First-principles data

rhombohedral Sb₂Se₃, n-type conduction by r²SCAN+SOC (remark: The undoped crystal's own electrons and holes change the coefficient by 10 μV/K or more up to 10¹⁸ per cm³ at 300 K, up to 10¹⁹ at 600 K and up to 10¹⁹ at 900 K, and the second set's often at heavier doping and lower temperature too. Those values, of which some even have their sign reversed, hang on the gap, and on giving electrons and holes the same relaxation time. r2SCAN usually makes a gap too narrow. HSE06 gives these bands a gap of 0.19 eV) -> highest power factor normalised by the relaxation time at 300 K 2.8 ×10¹⁰ W/(m K² s)
SiO2 [I-42d], electrons by HSE06+SOC -> highest power factor normalised by the relaxation time at 300 K 3.1 ×10¹⁰ W/(m K² s), highest power factor normalised by the relaxation time at 600 K 8.6 ×10¹⁰ W/(m K² s), highest power factor normalised by the relaxation time at 900 K 16 ×10¹⁰ W/(m K² s)
Al₀.₁₈₇₅Ga₀.₈₁₂₅As/Ge heterostructure, strained to Ge (110) by HSE06+SOC -> valence-band edge of the first layer above that of the second layer -0.720 eV, computed bandgap of the first layer 1.536 eV, computed bandgap of the second layer 0.716 eV
B1 YSe by DFT-r2SCAN (remark: without LO-TO splitting) -> highest-frequency Γ mode without LO–TO splitting 206 cm⁻¹
NaCuMnGeO4 [P2/c] by r²SCAN+U -> mean atomic volume 11.2 Å^3/atom
SrSiO3 [Pm-3m], Al on Si's site, in the growth that favours it most by r²SCAN with HSE06 band edges (remark: further charges may be stable) -> E_f(q = +1, EF = E_VBM) 1.36 eV, E_f(q = -1, EF = E_VBM) 0.86 eV
RbMnHP3O10 [C2/c] by r²SCAN+U -> density 2.97 g/cm³
BiGdF₆ [#38] by DFT-r2SCAN -> average gadolinium spin moment with its induced spin polarisation included 7 μB
Sr2La2O5 [Cmce], interstitial O by the study of a defect (r²SCAN, against HSE06's band edges) -> defect formation energy E_f (EF at midgap, most favorable chemical potentials) 0.61 eV, interstitial formation energy at mid-gap (elemental reference) -0.49 eV
Mn₆SiGeC₂ [#121], +3% biaxial strain in the (001) plane, other dimensions held by DFT-r2SCAN -> density of states within about 0.2 eV of the Fermi energy 0.446 states/eV per atom, spin polarisation near the Fermi level -2.08 %, largest on-site spin moment 3.261 μB, energy difference ΔE with respect to the unstrained lattice 25.46 meV per atom, half-trace of the in-plane stress tensor (compression negative) 10.68 GPa
CoNi₂S₆ [#147] by DFT-r2SCAN -> magnetic moment 0.00 μB/atom
Zr2Pd4GaAl [P-3m1] by DFT-r2SCAN -> ε2^inter(0.5 eV) 27, ε2^inter(0.75 eV) 31, ε2^inter(1 eV) 21, ε2^inter(1.25 eV) 13, ε2^inter(1.5 eV) 11, ε2^inter(2 eV) 10
OsCaBa₂O₆ [#225], (111)-oriented surface, terminated by a half-occupied layer of Ca, with Ba beneath by DFT-r2SCAN -> tensile surface stress τ averaged over in-plane directions 0.9 N/m
PtCa₂GeP₄ [#1] by DFT-r2SCAN -> mean atomic volume 20.9 Å^3/atom
MoCrGa₂O₆ [#15], at 300 K by r²SCAN+U -> phonon frequency at which cumulative κ_lat reaches 50% of the total 69 cm⁻¹, phonon frequency at which cumulative κ_lat reaches 90% of the total 156 cm⁻¹
PtNi [#166] by DFT-r2SCAN -> volume scaling exponent of the magnetic moment 0.85, modulus of hydrostatic compression 220 GPa
Al₄La₅Br₄ [#140] by r²SCAN+rVV10 -> L* 74, CIE a* -4, CIELAB yellow-blue coordinate b* 4, CIELAB chroma 6
Mo₂RbCs₃S₈ [#164] by r²SCAN+rVV10 -> energy separation between the two highest valence bands 0.00 eV
Sr₃Ge₂B₆O₁₆ [#2], at 300 K by DFT-r2SCAN -> lattice heat conductivity 3.4 W m⁻¹ K⁻¹, phonon thermal conductivity of the isotopically pure crystal 3.4 W m⁻¹ K⁻¹, lattice contribution to the thermal conductivity with 100 nm grains 2.6 W m⁻¹ K⁻¹, phononic thermal diffusivity 1.5 mm²/s, isochoric heat capacity per unit volume 2.29 MJ/(m³ K), heat-capacity-weighted anharmonic phonon linewidth as a percentage of frequency 1.7
InGaP₂(110) with a Pb overlayer by DFT-r2SCAN -> interfacial energy per unit area (γ_int) 0.61 J/m^2
R-3m YOF(0001) on I-42d SiO2(101) by r²SCAN+rVV10 -> d_min (film–substrate) 1.63 Å
Ga₇Pd₃ [#229] by HSE06+SOC -> S (undoped, τ ∝ 1/DOS, 300 K) -8 uV/K, S (undoped, τ ∝ 1/DOS, 600 K) -14 uV/K, S (undoped, τ ∝ 1/DOS, 900 K) -18 uV/K
NH₄CsI₂ [#141] by r²SCAN shifted to the HSE06 gap+SOC -> long-wavelength index of refraction 1.71, ε∞ 2.93, index of refraction at 589 nm 1.75, optical birefringence (λ → ∞) 0.013, optical birefringence at 589 nm 0.014, reciprocal dispersive power 25
Fe₂TaTi [#123] by DFT-r2SCAN -> magnitude of CQ(Ta) 276 MHz, highest NQR transition frequency for Ta 59.2 MHz, EFG Vzz (Fe) -0.52 ×10²¹ V/m², iron electric field gradient (EFG) asymmetry parameter 0.56
tetragonal Mo₅Si₃(100)/tetragonal ZrH₂(112) junction, lattice match 3 by r²SCAN+rVV10 -> work of separation per unit area 3.01 J/m^2, d_min (film–substrate) 1.95 Å, contact potential across the interface 1.16 eV
Ta4GeP3 [C2] by MACE-MPA-0 (machine-learned potential) -> Debye characteristic temperature from elastic data 404.0 K
SrZn2 [Imma], neutral Zn vacancy, Zn-rich by DFT-r2SCAN -> defect formation energy 0.84 eV
LaEu2TaO6 [C2/m] by DFT-r2SCAN -> formation energy relative to the convex hull 58 meV per atom, crystal binding energy relative to isolated atoms 6.66 eV atom⁻¹, density 7.97 g/cm³, formation enthalpy with spin-orbit coupling -3.330 eV atom⁻¹
GaZnCuS₃ [#21] by DFT-r2SCAN -> density 4.32 g/cm³, energy relative to competing phases 7 meV per atom, crystal binding energy relative to isolated atoms 3.64 eV atom⁻¹
Li₂RbCsTe₂ [#99] by SG4 -> min. optical phonon freq. at Γ (imag. as negative) 53.37 cm⁻¹, average high-frequency dielectric constant 4.756, directionally averaged long-wavelength refractive index 2.181, ne − no -0.113
PaLi₂Na₂S₄ [#12] by DFT-r2SCAN -> conduction-band effective mass along b 2.2 m₀, effective mass mn* for electrons 13° away from the a axis 29 m₀, electron effective mass me* at 13° from the (001) normal 49 m₀
Sc₄N₃F₂ [#12] by DFT-r2SCAN -> stiffness coefficient c46 -10.1 GPa